DFT results

r2SCAN predicts that In4Ga3Sb3As4 [R3m] has a unit-cell volume (hexagonal axes, 42 atoms) of 1208 Å³.